Calculated properties

Q: What does PBEsol+DMFT give for CoPt2Pd2 in I4/mmm, #139?
A: The electronic heat capacity coefficient is 57.35 mJ/(mol K²).